Calculated properties

barium chromium oxide Ba3CrO6 [R-3, No. 148] by DFT-r2SCAN => net moment 0.00 μB/formula unit